compound  space group  method  mean Bader charge (Cu) [e]  mean Bader charge (Co) [e]  mean Bader charge (O) [e]
Cu3CoO6  Cmmm, #65  r²SCAN+U  1.39  1.56  -0.95